Q: What does r²SCAN give for triclinic Gd₂Si₂O₇?
A: The modulus of rigidity (G) is 51.5 GPa, the E is 137 GPa, the Poisson ratio (ν) is 0.33, the calculated density is 5.91 g/cc, the incompressibility K is 135 GPa and the universal anisotropy index A^U is 1.2.
Measurements on it find a density of 6 g/cm³ (triclinic).

Task: estimate the r2SCAN+rVV10 result for vacancy-ordered double perovskite Tl₂ZrCl₆ (Fm3̄m).
Answer: Tl 6s orbital occupancy per atom 2.0, occupied Tl 6s band center relative to the valence band maximum -2.55 eV, Tl 6p orbital occupancy per atom 0.6, Zr 4d orbital occupancy per atom 2.4, Cl 3p orbital occupancy per atom 5.4 and occupied Cl 3p band center relative to the valence band maximum -1.36 eV

Task: estimate the SOGGA result for trigonal Na₂IrF₆ (P3̄1m) (at a pressure of 7.5 GPa).
Answer: total magnetic moment per atom 0.11 Bohr magnetons per atom

Q: What does r²SCAN give for Y6TaO12 (R-3)?
A: The highest magnetic moment on any atom is 0.16 μB, the μ_0M_s is 0.05 T, the absolute spin polarisation at the Fermi level is 100 % and the E(lowest non-FM order) − E(FM) is 15 meV per magnetic atom.